DFT (r2SCAN) gives Ca7N9NbSi2 (space group P21/m, #11) an electron band mass of 0.75 m_0.

DFT (PBEsol) predicts that B4Li4SSe6Te (space group P1, #1) has an electron band mass of 0.43 m_0.

DFT (r2SCAN) gives Mn3S12Sb4Sm2 (space group P-1, #2) an electron band mass of 0.63 m_0.

r2SCAN+D3(BJ) predicts that AgH4C2N3Se2 (space group P21/c) has an electron band mass of 1.31 m_0.

DFT (PBEsol) gives Mg3Se2Te (space group Imm2) an electron band mass of 0.18 m_0.

r2SCAN+rVV10 gives FKSeTl2 (space group P21/m, #11) an electron band mass of 0.47 m_0.

r2SCAN+U predicts that CrO3Tl (space group Pnma, #62) has an electron band mass of 0.37 m_0.

r2SCAN+rVV10 gives C14H15N5O (space group P-1, #2) an electron band mass of 17.00 m_0.

r2SCAN+rVV10 predicts that CaCl6Cs2Cu2 (space group C2/m, #12) has an electron band mass of 0.51 m_0.

r2SCAN+rVV10 predicts that Br6Ca3Cl2Pb (space group C2/m, #12) has an electron band mass of 0.89 m_0.

rVV10 predicts that CF3I (space group Cmce, #64) (at a pressure of 0.5 GPa) (remark: doubtful: the result may have an error that comes from the set-up or the analysis) has an electron band mass of 7.80 m_0.

optB88-vdW predicts that L-LiO8Ta3 has an electron band mass of 1.74 m_0.

DFT (r2SCAN) gives AgTlBr2Cl2 (space group Cm) an electron band mass of 0.50 m_0.

DFT (r2SCAN) predicts that GaN2Sc (space group Cm, #8) (remark: doubtful) has an electron band mass of 0.34 m_0.

DFT (r2SCAN) gives AcInO2Se (space group P21/m, #11) an electron band mass of 0.34 m_0.

DFT (r2SCAN) gives AgSe3SrY (space group Cmcm, #63) an electron band mass of 0.70 m_0.

r2SCAN+U predicts that CrF4In (space group C2/c, #15) has an electron band mass of 1.90 m_0.

mTASK gives Cd2Pb4S3Se3 (space group C2/m, #12) an electron band mass of 0.24 m_0.

r2SCAN+rVV10 gives CsPdH (space group Cmcm) an electron band mass of 0.82 m_0.

r2SCAN+rVV10 gives Al3Te3I (space group Pnma) an electron band mass of 0.39 m_0.

SCC-DFTB+LJ (tight binding) gives C18H12N4 (space group P-1, #2) (at a pressure of 1.5 GPa) an electron band mass of 2.79 m_0.

DFT (r2SCAN) predicts that La3O9Re2 (space group P-1, #2) has an electron band mass of 3.60 m_0.

PBEsol+D3(BJ) gives AgCN (space group P6mm) an electron band mass of 0.26 m_0.

hybrid DFT (HSE06) gives As2CsO8Ta (space group C2/m, #12) (-0.5% biaxial strain parallel to (010)) an electron band mass of 1.04 m_0.